First-principles data

Within r²SCAN+rVV10 shifted to the HSE06 gap, Ba$_2$GeSb$_2$ (space group P2$_1$/c) is found to have a calculated E$_{onset}$ − E$_g$ of 0.41 eV, a direct absorption onset at α = 10 μm⁻¹ of 1.50 eV, an α$_{dir}$(589 nm) of 39 per μm and a maximum theoretical PV efficiency for a 0.5-micrometer-thick absorber (direct absorption only) of 16.2 %.
Within r²SCAN and HSE06, GdScO3 (space group R-3) is found to have a strongest IR peak position of 301 cm-1, an I$_{IR}$ of the strongest band of 1761 km/mol, an infrared intensity sum of 5175 km/mol and a largest ω$_{LO}$ among the polar modes of 673 cm-1.
Within r2SCAN meta-GGA, Zn$_3$V$_2$TeO$_{10}$ (space group P2$_1$/c) is found to have an electron effective mass m$_n$* (density of states) of 4.7 m_0, a N$_c$ at 300 K of 2.6e+20 cm^-3, a ΔE to next CB of 0.00 eV, a hole effective mass of 4.0 m_0, a DOS effective mass m*$_{DOS}$ (holes) of 3.6 m_0 and a N$_v$ at 300 K of 1.7e+20 cm^-3.
TaMnIr$_2$ (space group P4/mmm) was studied in r2SCAN meta-GGA, where its shear modulus of elasticity equals 119 GPa and its Young's modulus (Y) equals 308 GPa.
Within r2SCAN meta-GGA, Pr$_2$B$_5$ (space group C2/c) is found to have a bulk modulus B of 116 GPa.
Within r²SCAN with HSE06 band edges, the H$_{i}$ defect in RbBe$_2$P$_3$O$_{10}$ (space group C2/c) is found to have a transition level ε(+1/-1) measured from the VBM of 4.08 eV and a transition level ε(+1/-1) measured down from the CBM of 3.52 eV.
Cu$_3$(TeO$_3$)$_2$Br$_2$ (space group C2/m) (300 K) was studied in r²SCAN+rVV10, where its median mean free path Λ of thermal energy carriers equals 24 nm, its median phonon group velocity (heat-carrying modes) equals 2.2 km s⁻¹ and its median phonon lifetime (heat-carrying modes) equals 8.5 ps.
LiPdF$_6$ (space group R$\bar{3}$) was studied in r2SCAN meta-GGA, where its T$_{Curie}$ equals 139 K, its T$_{MFA}$ equals 178 K, its Weiss constant θ equals 178 K and its spin-wave bandwidth equals 127 meV.
Within r2SCAN meta-GGA, CaGaAlS$_4$ (space group Cmcm) is found to have a ΔE(VB1–VB2) of 0.09 eV.
Within HSE06 hybrid DFT, CrV$_2$O$_5$ (space group Cc) is found to have a largest sphere-integrated Cr moment magnitude of 2.45 μ_B and a largest sphere-integrated V moment magnitude of 1.45 μ_B.
Within r²SCAN+U, NiPtHfO$_6$ (space group P4$_2$nm) (300 K) is found to have a phonon frequency at which cumulative κ$_{lat}$ reaches 50% of the total of 58 cm-1 and a phonon frequency at which cumulative κ$_{lat}$ reaches 90% of the total of 157 cm-1.
SrNi$_3$Sb$_2$As (space group P4$_2$/mmc) was studied in r2SCAN meta-GGA, where its magnetic moment equals 0.00 μ_B/atom.
Within r2SCAN meta-GGA, Fe$_3$Ir$_{13}$ (space group Amm2) is found to have a bulk modulus B of 321 GPa.
Within r2SCAN meta-GGA, SrRu2O6 (space group P-31m) is found to have an atomic volume of 13.8 Å^3/atom.
YbPd3B2 (space group P6/mmm) was studied in DFT (PBEsol) (remark: doubtful: two programs disagree under PBEsol), where its E$_{form}$ equals -0.39 eV/atom.
Within r2SCAN meta-GGA, a (101) slab of Ba$_3$InN (space group P4/mbm) is found to have a surface energy γ of 0.31 J/m^2.
orthorhombic LaBO$_3$ (element: O, temperature: 1200, vacancies: 2) was studied in PET-MAD corrected by r²SCAN, by classical dynamics, where its base-10 logarithm of the partial ionic conductivity of oxygen at 1200 K with 2% of O sites unoccupied (value or upper bound) equals -1.95 log₁₀ of S/cm and its activation energy of oxygen self-diffusion with 2% vacancies on the oxygen sublattice from molecular dynamics with a DFT-corrected interatomic potential equals 0.75 eV.
P4132 Nb3Al2C(110) on I4/m Nb5Se4(100) was studied in r²SCAN+rVV10, where its work per unit area to separate the interface into two free surfaces equals 1.80 J/m^2, its shortest nearest-neighbour distance across the interface equals 2.12 Å and its junction contact potential equals 0.19 eV.
Within r²SCAN+rVV10, AlPSe$_4$ (space group I222) is found to have a principal component of the electric field gradient at the aluminum site of -0.67 ×10²¹ V/m², a quadrupole asymmetry parameter for aluminum of 0.40, an Al quadrupolar coupling magnitude of 2.38 MHz, a highest ν$_{NQR}$(Al) of 0.693 MHz, a principal component of the electric field gradient at the phosphorus site of 0.58 ×10²¹ V/m² and a quadrupole asymmetry parameter for phosphorus of 0.14.
Within r2SCAN meta-GGA, Ba$_3$Rh$_2$MoO$_9$ (space group P6$_3$/mmc) (300 K) is found to have a frequency ω at which the normalized cumulative κ$_L$ of 100 nm grains reaches 50% of 85 cm-1 and a frequency ω at which the normalized cumulative κ$_L$ of 100 nm grains reaches 90% of 238 cm-1.
Within r2SCAN meta-GGA, TaVGe$_4$ (space group C2/m) is found to have a CIELAB lightness L* of 78, a CIELAB a* of -2, a CIELAB b* (+ yellow, − blue) of -1 and a chroma C* of 2.
TiTaO$_4$ (space group P2$_1$/c) was studied in r²SCAN+U, where its B/G equals 2.13, its longitudinal sound velocity equals 7.20 km s⁻¹, its transverse elastic wave velocity v$_t$ equals 3.87 km s⁻¹, its mean sound speed equals 4.32 km s⁻¹, its characteristic Debye temperature Θ equals 571 K and its κ$_L$,min equals 1.6 W m⁻¹ K⁻¹.
BiMn2SnO6 (space group P1) was studied in r²SCAN+U, where its nearest-neighbour Mn–O distance equals 1.91 Å, its nearest-neighbour Sn–O distance equals 2.03 Å and its nearest-neighbour Bi–O distance equals 2.24 Å.
Within r2SCAN meta-GGA, NaCdPO$_4$ (space group Pnma) (600 K) is found to have a median mean free path Λ of thermal energy carriers of 7.8 nm, a median phonon group velocity (heat-carrying modes) of 2.5 km s⁻¹ and a median phonon lifetime (heat-carrying modes) of 2.7 ps.
Ti$_2$NbSb (space group P4/mmm) was studied in r2SCAN meta-GGA, where its atomic volume equals 18.1 Å^3/atom.
Within r2SCAN meta-GGA, a neutral Y vacancy (14-fold site) in Y4Ag2InGa (space group R-3m) (32-atom cell, from the pure elements) is found to have an E$_{form}$ of 1.93 eV.
Within r2SCAN meta-GGA, LuGa$_2$ (space group Imma) is found to have an electron-phonon coupling strength of 0.43, a partial λ of the lowest three phonon branches relative to λ$_{tot}$ of 20 %, a critical temperature for superconductivity of 0.45 K, a T$_c$^aniso of 0.55 K, a critical temperature T$_c$ estimated with McMillan's equation of 0.52 K and an Allen–Dynes T$_c$ of 0.53 K.
Within HSE06 hybrid DFT, LiAcCu$_2$Sb$_2$ (space group P$\bar{3}$m1) is found to have a calculated energy band gap of 0.00 eV.
The Zn$_{i}$ defect in ordered Cd$_{0.25}$Zn$_{0.75}$Se (space group P$\bar{4}$3m) (growth conditions most conducive to defect formation) was studied in r²SCAN with HSE06 band edges (remark: further charges may be stable), where its E$_{form}$ at the VBM (q = +2) equals -0.86 eV, its E$_{form}$ at the VBM (q = +1) equals 1.16 eV and its E$_{form}$ at the VBM (q = 0) equals 3.24 eV.
W$_{i}$ diffusion in zincblende ZnSe (q=+3, unpaired electrons: 3) was studied in RPA+ on HSE06's orbitals (remark: this method missed its lab check), where its activation energy for 3D migration equals 1.56 eV.
CeAgCd$_2$ (space group Fm$\bar{3}$m) was studied in r2SCAN meta-GGA, where its plasma energy equals 3.43 eV, its root mean square (RMS) electron velocity on the Fermi surface equals 4.75 ×10⁵ m/s and its ρ$_{0λ}$ product equals 20.8 ×10⁻¹⁶ Ω m².
Within HSE06 hybrid DFT, SrRuO$_4$Cl (space group P$\bar{1}$) is found to have a calculated minimum direct band gap of 1.64 eV.